Simulation summary

With r2SCAN+rVV10, we obtain for CaLa2YAs4 [P2/m, No. 10] a resistivity–mean free path product along the worst axis of 29.8 ×10⁻¹⁶ Ω m².

With r2SCAN meta-GGA, we obtain for spinel ZnFe2O4 [Fd-3m] a formation energy per atom of -1.64 eV/atom. In the lab, it shows a formation enthalpy of -279.8 kcal/mol (298 K).